With r²SCAN + spin-orbit coupling, we obtain for tetragonal titanium vanadium germanide (Ti2VGe) (P4/mmm) a magnetic anisotropy energy density of 0.19 MJ/m³.